Computed values

Q: What does DFT (r2SCAN) give for monoclinic Sc2RuGeSi (C2/m)?
A: The average Bader charge of Sc is 1.56 e, the average Bader charge of Ru is -1.47 e, the average Bader charge of Ge is -1.48 e and the average Bader charge of Si is -0.17 e.

Q: What does DFT (r2SCAN) give for orthorhombic BaPd3Sb (Imma)?
A: The average Bader charge of Ba is 1.37 e, the average Bader charge of Pd is -0.47 e and the average Bader charge of Sb is 0.05 e.

Task: estimate the r2SCAN+rVV10 result for L-SbOF (Pnma).
Answer: average Bader charge of Sb 2.06 e, average Bader charge of O -1.29 e and average Bader charge of F -0.77 e

Task: estimate the r2SCAN+rVV10 result for triclinic C26H16N8O4 (P-1).
Answer: average Bader charge of C 0.43 e, average Bader charge of H 0.26 e, average Bader charge of O -1.20 e and average Bader charge of N -1.32 e

Q: What does DFT (r2SCAN) give for tetragonal LiAg2PSe4 (I-4)?
A: The average Bader charge of Li is 0.88 e, the average Bader charge of Ag is 0.35 e, the average Bader charge of P is 0.56 e and the average Bader charge of Se is -0.54 e.

Task: estimate the DFT (r2SCAN) result for orthorhombic KNaCuCl3 (Cmcm).
Answer: average Bader charge of K 0.87 e, average Bader charge of Na 0.88 e, average Bader charge of Cu 0.58 e and average Bader charge of Cl -0.78 e

Task: estimate the DFT (r2SCAN) result for Ti2RuZn (P4/mmm).
Answer: average Bader charge of Ti 1.33 e, average Bader charge of Ru -1.81 e and average Bader charge of Zn -0.86 e

Task: estimate the r2SCAN+rVV10 result for Y4AuTe2S (P2/m).
Answer: average Bader charge of Y 1.73 e, average Bader charge of Au -2.34 e, average Bader charge of Te -1.46 e and average Bader charge of S -1.67 e

Task: estimate the DFT (r2SCAN) result for monoclinic Li4RhHfO6 (C2).
Answer: average Bader charge of Li 0.90 e, average Bader charge of Rh 1.52 e, average Bader charge of Hf 2.63 e and average Bader charge of O -1.29 e

Task: estimate the DFT (r2SCAN) result for orthorhombic Sr2CuSi3 (Fmmm).
Answer: average Bader charge of Sr 1.37 e, average Bader charge of Cu -0.51 e and average Bader charge of Si -0.75 e

Task: estimate the DFT (r2SCAN) result for K4Mg3F10 (I4/mmm).
Answer: average Bader charge of K 0.89 e, average Bader charge of Mg 1.79 e and average Bader charge of F -0.89 e

Task: estimate the DFT (r2SCAN) result for tetragonal SmMg2H7 (P4_12_12).
Answer: average Bader charge of Sm 1.89 e, average Bader charge of Mg 1.69 e and average Bader charge of H -0.75 e

Task: estimate the DFT (r2SCAN) result for tetragonal MgIn12Sn3 (P4/mmm).
Answer: average Bader charge of Mg 1.39 e, average Bader charge of In -0.08 e and average Bader charge of Sn -0.14 e

Q: What does r2SCAN+rVV10 give for orthorhombic C4H2O3 (P2_12_12_1)?
A: The average Bader charge of C is 0.80 e, the average Bader charge of H is 0.16 e and the average Bader charge of O is -1.17 e.

Q: What does r2SCAN+U give for Fe2CrO5 (C2/c)?
A: The average Bader charge of Fe is 1.92 e, the average Bader charge of Cr is 2.10 e and the average Bader charge of O is -1.19 e.

Q: What does DFT (r2SCAN) give for tetragonal ZrCo2SiB (I4mm)?
A: The average Bader charge of Zr is 1.75 e, the average Bader charge of Co is -0.47 e, the average Bader charge of Si is -0.04 e and the average Bader charge of B is -0.76 e.